| Compound | Space group | Theory | Atomic volume [Å3/atom] |
|---|---|---|---|
| VAs2 | C2/m | r²SCAN | 16.0 |